At the LDA level, TiMoAlC (space group P-3m1, no. 164) shows a volume of 13.1 Å³ per atom. At the r²SCAN level, ScPt8P2 (space group C2/m, no. 12) shows a volume of 16.1 Å³ per atom.